Calculated properties

[HSE06] CsKSnClF3 (space group C2/m, monoclinic): theoretical least direct gap = 4.97 eV
[HSE06@PBE] InAlSb2 (space group R3m): theoretical smallest direct gap = 0.776 eV